At the r²SCAN0 level, CaO$_2$ (space group I4/mmm) shows a volume of the conventional unit cell of 70.62 Å³ and a number of formula units Z of 2. According to PBEsol, Sr$_2$Sn (space group Fm$\bar{3}$m) has a volume of the unit cell (Z = 4) of 496.5 Å³. According to rev-vdW-DF2, Y$_2$AlN$_3$ (space group Immm) has a cell volume (Z = 2) of 152.5 Å³. At the PBE level, Zr3B4S (space group R-3m) shows a unit cell volume (hexagonal axes, 24 atoms) of 289.9 Å³. According to r2SCAN, double perovskite Sr$_2$ScTaO$_6$ (space group P2$_1$/c) has a unit cell volume (Z = 2) of 261.8 Å³. According to r2SCAN, LiSbO$_3$ (space group R$\bar{3}$) has a conventional cell volume (hexagonal axes, 30 atoms) of 339.5 Å³ and a volume per atom of 11.32 Å³. At the LDA level, Ta$_3$W (space group P4/mmm) shows a conventional cell volume (Z = 1) of 66.51 Å³. At the r2SCAN level, BaGd$_2$CuO$_5$ (space group Pnma) shows a unit cell volume of 508.7 Å³, a number of formula units Z of 4 and a volume per atom of 14.13 Å³.